First-principles data

TaCrGa intermetallic (Imma) | r²SCAN (remark: The state that began with all its spins parallel has moments of quite other sizes, and lies 153 meV per spin above this order in r2SCAN, which is far less than in the model. So its spins don't follow the model, and none of these values can be relied on) | T$_{N}$ 1160 K | magnetic transition temperature (MFA) 1860 K | Curie–Weiss θ -1700 K | magnon band width 531 meV | speed of the fastest magnons 160 km s⁻¹ | lowest magnon propagation speed 89 km s⁻¹
ScPd$_{6}$In$_{5}$ intermetallic (Cmmm) | r²SCAN | ΔH$_{f}$ -0.67 eV per atom
thallium thorium fluoride (TlThF$_{5}$) (P2$_{1}$/c) | HSE06 | calculated lowest direct bandgap 5.77 eV | calculated fundamental gap including spin–orbit effects 5.50 eV
magnesium palladium phosphide (Mg$_{2}$Pd$_{8}$P) (P4/mmm), (001)-oriented surface | r²SCAN | specific surface energy 1.48 J m-2
Fe$_{3}$Ir intermetallic (Fm-3m) | r²SCAN | color coordinate L* 80 | a* coordinate in CIELAB color space -2 | CIELAB b* 8 | metric chroma C*$_{ab}$ 8
Nb$_{2}$Fe intermetallic (I4/mcm), (100)-oriented surface, thickness t = 6.0 Å | PBEsol+DMFT | max. long-lived d moment (PM state) 1.343 μB | highest instantaneous on-site magnetic moment of the d electrons 2.212 μB | mass enhancement m*/m 2.147
sodium lutetium selenide (NaLuSe$_{2}$) (R-3m) | PBEsol | calculated minimum direct band gap 2.817 eV
In$_{3}$AuAgPdY$_{3}$ (P-6) | r²SCAN | elastic stiffness constant C$_{11}$ 146 GPa | elastic stiffness constant C$_{12}$ 53.8 GPa | elastic stiffness constant C$_{13}$ 74.9 GPa | elastic stiffness constant C$_{33}$ 101 GPa | elastic stiffness constant C$_{44}$ 57.9 GPa
BaPd$_{3}$Au$_{2}$ intermetallic (P6/mmm) | PBEsol (remark: doubtful) | electron-phonon resistivity at 300 K 20.3 μΩ-cm
amorphous Al0.8Be0.2O1.4 on 4H-SiC | r²SCAN with hybrid band edges (remark: a learned potential made the glass; this method failed a lab check: barrier for electrons) | conduction-band offset ΔE$_{c}$ (barrier for electrons) 1.216 eV
Ba2MnTeO6 (Fm-3m), at 300 K | r²SCAN+U | median mean free path of heat carriers 26 nm | median heat-carrier speed 2.7 km s⁻¹ | median lifetime of the phonons responsible for heat conduction 8.6 ps
BaSr$_{4}$La intermetallic (Amm2) | HSE06 | calculated band gap E$_{g}$ 0.00 eV
Sc6Pt5 (Immm) | r²SCAN | partial DOS of Sc 3d states at E$_{F}$ per eV and Sc atom 0.55 | partial DOS of Pt 5d states at E$_{F}$ per eV and Pt atom 0.23
Hf(0001)–bixbyite-structured Sc$_{2}$O$_{3}$(110) interface | r²SCAN+rVV10 (remark: this method failed a lab check: a work of adhesion's change between two substrates) | ideal work of separation 1.86 J m-2 | min(W$_{sep}$, 2γ_metal) 1.86 J m-2 | contact angle θ 98 °
V$_{2}$Pt$_{9}$Al intermetallic (P4/mmm) | r²SCAN | ΔH$_{f}$ -0.60 eV per atom
SbGaO$_{3}$ (Pcca) | PBEsol | cell volume per atom 13.3 Å^3/atom
Be2Cd4SeTe5 (P3m1) | HSE06 | calculated band gap E$_{g}$ 1.49 eV
calcium magnesium orthosilicate olivine, (010)-oriented surface, a half-occupied layer of Mg termination above O, from the bulk band edges | r²SCAN | CBM depth below vacuum 0.31 eV
TiTa$_{2}$Fe$_{8}$Al intermetallic (P3m1) | r²SCAN | bulk elastic modulus 163 GPa
zirconium titanium platinum sulfide (ZrTiPtS$_{6}$) (P3m1) | rVV10 | ΔH$_{f}$ -1.19 eV per atom
Li2TaNbO6 (R3) | r²SCAN | 1D u$_{rms}$(Li) at 0 K 0.089 Å | 1D u$_{rms}$(Ta) at 0 K 0.028 Å | 1D u$_{rms}$(Nb) at 0 K 0.032 Å | 1D u$_{rms}$(O) at 0 K 0.055 Å
GaTeSe$_{2}$ (Pm) | r²SCAN+rVV10 | number of 4s electrons per gallium atom in filled states 1.1 | DOS-weighted average of E − E$_{VBM}$ over occupied Ga 4s states -7.31 eV | number of 4p electrons per gallium atom in filled states 1.8 | number of 5s electrons per tellurium atom in filled states 1.9 | DOS-weighted average of E − E$_{VBM}$ over occupied Te 5s states -11.20 eV | number of 5p electrons per tellurium atom in filled states 3.7
ordered Mg$_{0.5}$Cd$_{0.5}$Te (Cm), lithium-for-cadmium substitution (Li$_{Cd}$), on the 2a site, fractional coordinates 0.5, 0, 0.5 | r²SCAN+rVV10 with HSE06 band edges (remark: further charges may be stable) | unpaired electron number in the q = 0 state 1 | unpaired electron number in the q = -1 state 0.00
tetragonal InGaAl2N4 (P-42m, #111), at 10 GPa | r²SCAN | lowest zone-center optical phonon frequency (negative if imaginary) 160.8 cm⁻¹ | Tr(κ$_{L}$)/3 at 300 K 113.0 W m-1 K-1 | phonon thermal conductivity κ$_{ph}$ in the plane normal to c at 300 K 122.5 W m-1 K-1 | c-axis κ$_{lat}$ at 300 K 93.91 W m-1 K-1 | average lattice thermal conductivity of the isotopically pure crystal at 300 K 116.3 W m-1 K-1